Compound, Symmetry, Theory, Bare intraband plasma frequency ħω_p [eV], "Minimum principal-axis bare plasma energy ħω_p,min [eV]", Lowest plasmon energy ħω_pl [eV], Plasmonic FOM (−Re ε/Im ε) at 633 nm, Solar absorptance αs (opaque) [%]
Ca2Au2Pb, P4/mbm, DFT (r2SCAN), 5.22, 4.69, 10.60, 0.44, 33